Computed values

Compound  Symmetry  Method  Result  measured
orthorhombic titanium tantalum germanide Ti4Ta2Ge5  Ibam, No. 72  r²SCAN  energy above the ground-state hull 46 meV per atom; E_coh per atom 5.49 eV/atom; electronic DOS g(EF) 0.52 per eV per atom; bare electronic specific heat coefficient γ 13.5 mJ/(mol K²); mass per unit volume 8.51 g/cm³; formation energy E_f calculated with spin–orbit coupling (SOC) -0.582 eV/atom  -
hexagonal hafnium osmium silicide HfOsSi  P-62m, No. 189  r²SCAN  energy above the ground-state hull 18 meV per atom; E_coh per atom 7.27 eV/atom; electronic DOS g(EF) 0.40 per eV per atom; bare electronic specific heat coefficient γ 2.82 mJ/(mol K²); mass per unit volume 14.08 g/cm³; formation energy E_f calculated with spin–orbit coupling (SOC) -0.887 eV/atom  -
cubic intermetallic CaIr4Bi12  Im-3, No. 204  r2SCAN+rVV10  energy above the ground-state hull 21 meV per atom; E_coh per atom 3.85 eV/atom; electronic DOS g(EF) 0.27 per eV per atom; bare electronic specific heat coefficient γ 10.7 mJ/(mol K²); mass per unit volume 11.88 g/cm³; formation energy E_f calculated with spin–orbit coupling (SOC) -0.069 eV/atom  -
tetragonal intermetallic La2NiIn  P4/mmm, No. 123  r²SCAN  energy above the ground-state hull 85 meV per atom; E_coh per atom 4.12 eV/atom; electronic DOS g(EF) 0.68 per eV per atom; bare electronic specific heat coefficient γ 6.44 mJ/(mol K²); mass per unit volume 7.13 g/cm³  -
orthorhombic TiSb2 (titanium diantimonide)  Pnma, No. 62  r²SCAN  energy above the ground-state hull 66 meV per atom; E_coh per atom 3.61 eV/atom; electronic DOS g(EF) 0.22 per eV per atom; bare electronic specific heat coefficient γ 1.59 mJ/(mol K²); mass per unit volume 7.35 g/cm³; formation energy E_f calculated with spin–orbit coupling (SOC) -0.349 eV/atom  -
Fe2GaSi  P4/mmm  r²SCAN  energy above the ground-state hull 141 meV per atom; E_coh per atom 4.27 eV/atom; electronic DOS g(EF) 0.71 per eV per atom; bare electronic specific heat coefficient γ 6.72 mJ/(mol K²); mass per unit volume 8.00 g/cm³  -
orthorhombic intermetallic Ba3Rh3In2  Pnma, No. 62  r²SCAN  energy above the ground-state hull 28 meV per atom; E_coh per atom 3.83 eV/atom; electronic DOS g(EF) 0.67 per eV per atom; bare electronic specific heat coefficient γ 12.64 mJ/(mol K²); mass per unit volume 6.88 g/cm³  -
monoclinic V8C3N2  C2/m, No. 12  r²SCAN  energy above the ground-state hull 85 meV per atom; E_coh per atom 6.14 eV/atom; electronic DOS g(EF) 0.66 per eV per atom; bare electronic specific heat coefficient γ 20.2 mJ/(mol K²); mass per unit volume 5.90 g/cm³  -
tetragonal SnP (tin monophosphide)  P4/mmm, No. 123  r²SCAN  energy above the ground-state hull 58 meV per atom; E_coh per atom 3.32 eV/atom; electronic DOS g(EF) 0.24 per eV per atom; bare electronic specific heat coefficient γ 1.16 mJ/(mol K²); mass per unit volume 5.40 g/cm³; formation energy E_f calculated with spin–orbit coupling (SOC) 0.010 eV/atom  SnP (hexagonal): density = 4.98 g/cm³ (298 K)
tetragonal intermetallic CuAuGa  I4mm, No. 107  r²SCAN  energy above the ground-state hull 63 meV per atom; E_coh per atom 3.48 eV/atom; electronic DOS g(EF) 0.26 per eV per atom; bare electronic specific heat coefficient γ 1.83 mJ/(mol K²); mass per unit volume 12.23 g/cm³; formation energy E_f calculated with spin–orbit coupling (SOC) -0.102 eV/atom  -
tetragonal cerium silicide Ce5Si3  I4/mcm, No. 140  r²SCAN  energy above the ground-state hull 0.0 meV per atom; E_coh per atom 4.87 eV/atom; electronic DOS g(EF) 1.16 per eV per atom; bare electronic specific heat coefficient γ 21.84 mJ/(mol K²); mass per unit volume 6.52 g/cm³  Sommerfeld coefficient = 1248 mJ/(mol K²) (Cr5B3 type, low-temperature value, magnetically ordered state, zero field), density = 6.079 g/cm³ (X-ray)
orthorhombic gadolinium ruthenium boride GdRu2B2  Fddd, No. 70  r²SCAN  energy above the ground-state hull 0.0 meV per atom; E_coh per atom 6.39 eV/atom; electronic DOS g(EF) 0.31 per eV per atom; bare electronic specific heat coefficient γ 3.65 mJ/(mol K²); mass per unit volume 8.78 g/cm³  -
SrPt2SnSi  P4/nmm  r²SCAN  energy above the ground-state hull 4 meV per atom; E_coh per atom 5.15 eV/atom; electronic DOS g(EF) 0.42 per eV per atom; bare electronic specific heat coefficient γ 5.00 mJ/(mol K²); mass per unit volume 10.14 g/cm³; formation energy E_f calculated with spin–orbit coupling (SOC) -0.903 eV/atom  -
MgNiIr2B  P4/mmm  r²SCAN  energy above the ground-state hull 99 meV per atom; E_coh per atom 5.68 eV/atom; electronic DOS g(EF) 0.29 per eV per atom; bare electronic specific heat coefficient γ 3.45 mJ/(mol K²); mass per unit volume 12.31 g/cm³; formation energy E_f calculated with spin–orbit coupling (SOC) -0.300 eV/atom  -
trigonal yttrium copper tin germanide Y2Cu2SnGe  P3m1, No. 156  r²SCAN  energy above the ground-state hull 34 meV per atom; E_coh per atom 4.55 eV/atom; electronic DOS g(EF) 0.12 per eV per atom; bare electronic specific heat coefficient γ 1.74 mJ/(mol K²); mass per unit volume 6.81 g/cm³; formation energy E_f calculated with spin–orbit coupling (SOC) -0.691 eV/atom  -
BaSr2Ag9  R-3m  r²SCAN  energy above the ground-state hull 38 meV per atom; E_coh per atom 2.82 eV/atom; electronic DOS g(EF) 0.45 per eV per atom; bare electronic specific heat coefficient γ 12.7 mJ/(mol K²); mass per unit volume 7.62 g/cm³  -
tetragonal intermetallic Ti2CrIr  P4/mmm, No. 123  r²SCAN  energy above the ground-state hull 18 meV per atom; E_coh per atom 5.56 eV/atom; electronic DOS g(EF) 0.49 per eV per atom; bare electronic specific heat coefficient γ 4.60 mJ/(mol K²); mass per unit volume 9.77 g/cm³; formation energy E_f calculated with spin–orbit coupling (SOC) -0.568 eV/atom  -
trigonal lanthanum platinum iodide La4Pt2I3  P-3m1, No. 164  r2SCAN+rVV10  energy above the ground-state hull 13 meV per atom; E_coh per atom 5.15 eV/atom; electronic DOS g(EF) 0.73 per eV per atom; bare electronic specific heat coefficient γ 15.48 mJ/(mol K²); mass per unit volume 7.19 g/cm³; formation energy E_f calculated with spin–orbit coupling (SOC) -1.410 eV/atom  -
tetragonal yttrium gold silicide YAu2Si2  P4/nmm, No. 129  r²SCAN  energy above the ground-state hull 59 meV per atom; E_coh per atom 4.61 eV/atom; electronic DOS g(EF) 0.28 per eV per atom; bare electronic specific heat coefficient γ 3.30 mJ/(mol K²); mass per unit volume 9.64 g/cm³; formation energy E_f calculated with spin–orbit coupling (SOC) -0.580 eV/atom  -
monoclinic tantalum vanadium selenide Ta2VSe6  C2/m, No. 12  r2SCAN+rVV10  energy above the ground-state hull 0.0 meV per atom; E_coh per atom 5.14 eV/atom; electronic DOS g(EF) 0.21 per eV per atom; bare electronic specific heat coefficient γ 4.50 mJ/(mol K²); mass per unit volume 7.14 g/cm³; formation energy E_f calculated with spin–orbit coupling (SOC) -0.932 eV/atom  -
hexagonal intermetallic La3TiBi5  P63/mcm, No. 193  r2SCAN+rVV10  energy above the ground-state hull 0.0 meV per atom; E_coh per atom 4.34 eV/atom; electronic DOS g(EF) 0.33 per eV per atom; bare electronic specific heat coefficient γ 7.11 mJ/(mol K²); mass per unit volume 9.43 g/cm³; formation energy E_f calculated with spin–orbit coupling (SOC) -0.972 eV/atom  -
rhombohedral gold rhodium telluride AuRhTe2  R-3m, No. 166  r2SCAN+rVV10  energy above the ground-state hull 136 meV per atom; E_coh per atom 3.88 eV/atom; electronic DOS g(EF) 0.15 per eV per atom; bare electronic specific heat coefficient γ 1.44 mJ/(mol K²); mass per unit volume 8.69 g/cm³; formation energy E_f calculated with spin–orbit coupling (SOC) -0.202 eV/atom  -
orthorhombic intermetallic La3Mg2Pt3In  Amm2, No. 38  r²SCAN  energy above the ground-state hull 0.0 meV per atom; E_coh per atom 4.86 eV/atom; electronic DOS g(EF) 0.67 per eV per atom; bare electronic specific heat coefficient γ 14.22 mJ/(mol K²); mass per unit volume 9.06 g/cm³; formation energy E_f calculated with spin–orbit coupling (SOC) -0.991 eV/atom  -
Y5Al2Bi  I4/mcm  r²SCAN  energy above the ground-state hull 4 meV per atom; E_coh per atom 4.31 eV/atom; electronic DOS g(EF) 0.72 per eV per atom; bare electronic specific heat coefficient γ 13.68 mJ/(mol K²); mass per unit volume 5.31 g/cm³; formation energy E_f calculated with spin–orbit coupling (SOC) -0.538 eV/atom  -